DFT results

Crystal; Symmetry; Method; Result
NiCoO(PO4); C2/c; r²SCAN+U; "unit cell volume (Z = 4) 337.9 Å³; volume per atom 10.56 Å³"
stannite Cu2ZnGeS4; I-42m; LDA; unit-cell volume (16 atoms) 282.8 Å³
Hf2Mo3Si4; No. 14; r²SCAN+SOC; "unit cell volume 276.7 Å³; number of atoms in the cell 18; volume per atom 15.37 Å³"
Al3GaSe3S2; No. 8; MACE-MPA-0 (machine-learned potential); "unit cell volume 379.3 Å³; number of atoms in the cell 18; volume per atom 21.07 Å³"
InGaSe3; No. 194; r2SCAN; unit cell volume (10 atoms) 249.0 Å³
Li3Ni2RhO6; No. 5; r²SCAN+U; "unit-cell volume 210.7 Å³; number of formula units Z 2; volume per atom 8.780 Å³"
bismuth oxysulfide (Bi2O2S); No. 58; PBEsol; unit cell volume (Z = 2) 173.8 Å³
ScRuGe2; No. 225; PBEsol; unit cell volume (Z = 4) 247.4 Å³
LuScRu2; No. 225; r2SCAN; "unit cell volume 275.5 Å³; number of atoms in the cell 16"
Lu2Sc2S3O4; No. 38; MACE-MPA-0+D3(BJ) (machine-learned potential); "unit cell volume (22 atoms) 324.5 Å³; volume per atom 14.75 Å³"
TiMo3Al2C2; No. 156; MACE-MPA-0 (machine-learned potential); "unit cell volume 106.5 Å³; number of formula units Z 1; volume per atom 13.31 Å³"
Sc3MgAu4; No. 166; r2SCAN; "unit cell volume (hexagonal axes) 455.0 Å³; number of atoms in the cell 24; volume per atom 18.96 Å³"
Ce3GeO8; I-42m; r2SCAN; "cell volume V 313.4 Å³; number of formula units Z 2"
Ti2SiMoC4; No. 12; r²SCAN+D3(BJ); "conventional cell volume 154.2 Å³; number of atoms in the cell 16"
Y20Hf9N32; No. 8; HSE06; "conventional cell volume 1730 Å³; number of atoms in the cell 122; volume per atom 14.18 Å³"
ScCrW4; No. 8; r²SCAN+rVV10; unit cell volume (12 atoms) 188.1 Å³